Computed values

Compound	Space group	System	Method	Remark	Magnetic moment [μB per atom]	expt.
orthorhombic Cd₃Ag₅	Cmmm	-	r2SCAN+rVV10	-	0.00	-
tetragonal BiNa	P4/mmm	-	r2SCAN+rVV10	-	0.00	-
monoclinic PuNpNa₂N₄	P2/m	-	r2SCAN	-	0.62	-
AlSiCN	Pmn21	-	HSE06	-	0.00	-
rhombohedral CoZnLi₂F₆	R3	-	r2SCAN+U	-	0.30	-
cubic AlCo₃	Fm-3m	-	r2SCAN	-	1.22	-
orthorhombic Ga₂NiNd	Cmmm	-	r2SCAN	4f moments left out	0.00	-
LiCr(PO4)(OH)	P-1	-	r2SCAN+U	-	0.33	-
inverse Heusler GaCoFe₂	-	-	revPBE	-	1.39	GaCoFe2 (L2_1, Fm-3m): saturation moment per atom = 1.27 μB
Co2ClF3	C2/m	-	r2SCAN+U+rVV10	-	0.00	-
high-pressure orthorhombic WO₂	-	-	r2SCAN	-	0.00	-
cubic MoO₂	Pa-3	under +1.2% shear between [001] and [110]	r2SCAN	-	0.67	-
orthorhombic CrThB₄	Pbam	-	r2SCAN	-	0.00	-
triclinic TcB₆O₁₂	P-1	-	r2SCAN+rVV10	the magnetic order is undecided	0.05	-
triclinic Fe₂Re₄O₁₆(O₂)·12H₂O	P-1	-	r2SCAN+rVV10	-	0.00	-
monoclinic Al₃VTi₆	P2₁/m	-	r2SCAN	-	0.00	-
trigonal PtRh₂Mn₃	P-3m1	-	r2SCAN	-	0.00	-
tetragonal Ga₂ZnCo₉	P4/mmm	-4.5% biaxial strain parallel to (001)	PBEsol	-	1.00	-
trigonal Bi₂PrLi₃	P-3m1	-	PBEsol	-	0.34	-
rhombohedral NiB₄	R-3m	-	r2SCAN	-	0.00	-
tetragonal Al₄CuCo₅	P4/mmm	P = 10 GPa	PBEsol+SOC	-	0.00	-
cubic Mn₅Si₃O₁₂	Ia-3d	-	PBE+U	in its own antiferromagnetic order	0.00	-
monoclinic ULi₂CsBr₆	C2/c	-	r2SCAN+U	-	0.30	-
tetragonal RhEuGe₃	I4mm	-	r2SCAN	-	0.00	-
hexagonal Al₅Fe	P-62m	ferromagnetic configuration	LDA	-	0.00	-
cubic RhCoMnTi	F-43m	-	r2SCAN	-	1.25	-
hexagonal Bi₂ZnY₆	P-62m	-	r2SCAN+rVV10	-	0.68	-
dugganite-type Pb₃Mn₃TeO₁₄P₂	-	-	r2SCAN+U	-	0.22	-
tetragonal Ag₂CaS₂	P4₁2₁2	-	r2SCAN+rVV10	-	0.00	-
hexagonal VZr₆As₂	P-62m	-	r2SCAN	-	0.00	-
PbAl2O5	Cmcm	-	HSE06	-	0.00	-
Co3Ni	P-6m2	-	r2SCAN	-	1.52	-